Calculated properties

| compound | symmetry | case | functional | remark | result | measured |
|---|---|---|---|---|---|---|
| K2LiBO3 | #5 | calculated at 300 K | r2SCAN | - | lattice thermal conductivity κL of an individual 100 nm crystallite along the a axis 1.1 W/(m·K); intragrain lattice thermal conductivity along b for a grain size of 100 nm 0.87 W/(m·K); phonon thermal conductivity in the c direction inside one 100 nm grain 0.88 W/(m·K) | - |
| monoclinic RbH2PO4 | #14 | - | r2SCAN | - | me* at 14° from [10−1] 0.50 mₑ; conduction-band effective mass along b 0.51 mₑ; conduction-band effective mass along the [101] axis 0.52 mₑ | - |
| AgCuCrF6 | #15 | - | r²SCAN+U | - | energy above the convex hull 32 meV/atom; mass per unit volume 4.57 g/cm^3 | - |
| Co2PaO4 | Imma | - | r²SCAN+U | - | saturation magnetization 0.73 T | - |
| Ga4SiO8 | C2/m | O vacancy, site 4i at 0.35 0 0.54 | HSE06 | further charges may be stable | trap level Et − Ev (2+/0) 2.84 eV; trap depth Ec − Et (2+/0) 1.75 eV | - |
| NbGe2 | I4/mmm | - | r2SCAN | - | color coordinate L* 78; a* 0.00; CIE b* -3; C* (CIELAB color) 3 | - |
| YCl3 | C2/m | - | PET-MAD (a learned potential that was trained on r²SCAN), at its own relaxed structure and not DFT's | - | formation enthalpy -2.64 eV atom⁻¹ | formation enthalpy -984 kJ/mol (298 K) |
| CaGa(HPO4)(PO4)·2H2O | #4 | (10-2)-oriented surface | r²SCAN+rVV10 | perhaps lowered by a distortion | specific surface energy 0.60 J/m2 | - |
| BaRhSi | #198 | -1% isotropic strain within the (110) plane | CHGNet 0.3.0 (machine-learned potential) | - | strain-induced change in total energy 0.846 meV/atom; average of the two in-plane principal stresses (tension taken as positive) -0.546 GPa | - |
| hexagonal Hf(10-10) on monoclinic LuNbO4(010) | - | - | r²SCAN+rVV10 | this method failed a lab check: work of separation | work of separation per unit area 1.99 J/m2 | - |
| P2O5 | #92 | - | HSE06 | - | calculated smallest direct gap 6.32 eV; calculated energy gap including spin-orbit interaction 6.32 eV | P2O5 (amorphous): optical gap 8.6 eV (UV absorption edge) |
| MgPdAg2 | P4/mmm | - | r2SCAN | - | optical reflectivity R at 450 nm 48 %; optical reflectivity R at 550 nm 66 %; optical reflectivity R at 633 nm 78 %; optical reflectivity R at 650 nm 79 % | - |
| ScZnAl | P63/mmc | - | r2SCAN | - | 3d orbital population per Sc atom (occupied states) 2.1; occupied Sc 3d band centre relative to EF -1.66 eV; 3d orbital population per Zn atom (occupied states) 9.9; occupied Zn 3d band centre relative to EF -7.49 eV; 3p orbital population per Al atom (occupied states) 3.0; occupied Al 3p band centre relative to EF -2.56 eV | - |
| Ba2SrZn | #123 | - | r2SCAN | - | second-order elastic constant C11 32.1 GPa; second-order elastic constant C12 5.3 GPa; second-order elastic constant C13 8.5 GPa; second-order elastic constant C33 22.5 GPa; second-order elastic constant C44 9.0 GPa; second-order elastic constant C66 8.2 GPa | - |
| Rb5AuO | #15 | - | r2SCAN | - | formation enthalpy -0.54 eV atom⁻¹ | - |
| Li2BiSbO4 | #10 | - | HSE06 | - | calculated bandgap 1.25 eV | - |
| MoZr gate electrode on a-ZrO2 | - | - | r²SCAN with HSE06 band edges | a learned potential made the glass; doubtful | hole Schottky barrier 4.111 eV | - |
| PtGeSe4 | #12 | calculated at 600 K | r²SCAN+rVV10 | - | lattice thermal conductivity κL of an individual 100 nm crystallite along the a axis 0.73 W/(m·K); intragrain lattice thermal conductivity along b for a grain size of 100 nm 7.4 W/(m·K); phonon thermal conductivity in the c direction inside one 100 nm grain 6.9 W/(m·K) | - |
| GaAl2Sb3 | #156 | P3m1 configuration, 17% heteroatomic pairs | PBEsol+D3(BJ) | doubtful: it includes the strain energy of another functional's geometry | formation enthalpy -0.03 eV atom⁻¹ | - |
| NbMoCo4 | P-3m1 | - | PBEsol | - | θD^el 505.9 K | - |
| Ba6Mg2In | #69 | (100)-oriented surface, 12.1-Å-thick slab | HSE06 | - | calculated bandgap 0.00 eV | - |
| NiSb on AlP(001) | - | - | r2SCAN | - | specific interfacial energy 1.12 J/m2 | - |
| PdHg2Zn2 | #166 | - | PET-OMat-S (machine-learned potential) | - | formation enthalpy -0.03 eV atom⁻¹ | - |
| Y4Rh7As6 | #229 | - | r2SCAN | - | unscreened Drude ħω_p 2.80 eV; lowest plasmon energy 17.12 eV; solar absorptance αs (opaque) 47 %; daylight transmittance of a 10 nm film 24 %; average interband contribution to Im(ε) in the 800–2500 nm range 32 | - |
| Pb4SSe2Te | #10 | +0.8% isotropic strain within the (001) plane | GFN1-xTB (tight binding) | - | min. optical phonon freq. at Γ (imag. as negative) -83.15 cm^-1 | - |
| SrNi2As2 | #139 | -1.5% isotropic strain within the (100) plane | r2SCAN | - | min. optical phonon freq. at Γ (imag. as negative) -28.67 cm^-1 | - |
| NaCl-type GaP | - | - | r2SCAN | - | shear modulus 37 GPa; elastic modulus 100 GPa | GaP (F-43m): Young's modulus 142 GPa; GaP (zincblende, F-43m): shear modulus 58 GPa (isotropic polycrystal average) |
| Cd(O2)Cl2 | #12 | - | r²SCAN+rVV10 | - | electron effective mass 10.00 mₑ | - |
| UHg2 | #191 | - | r2SCAN | - | ε2^inter(0.5 eV) 69; ε2^inter(0.75 eV) 50; ε2^inter(1 eV) 49; ε2^inter(1.25 eV) 44; ε2^inter(1.5 eV) 38; ε2^inter(2 eV) 27 | - |
| GaN | - | Be_i-Be_Ga associate | HSE06 | - | binding energy (p-type limit, EF = Ev, positive = bound) 1.57 eV; binding energy (EF = Ev + Eg/2, positive = bound) 1.98 eV; binding energy (n-type limit, EF = Ec, positive = bound) 1.98 eV; binding energy (neutral pair from neutral constituents, positive = bound) 4.77 eV | - |
| Na4CdN2 | #166 | - | r2SCAN | - | volume 17.1 Å³ per atom | - |
| Ca3NiTiO6 | R-3c | - | r²SCAN+U | - | √⟨u²⟩ per Cartesian component for Ca at 0 K 0.047 Å; √⟨u²⟩ per Cartesian component for Ni at 0 K 0.045 Å; √⟨u²⟩ per Cartesian component for Ti at 0 K 0.039 Å; √⟨u²⟩ per Cartesian component for O at 0 K 0.059 Å | - |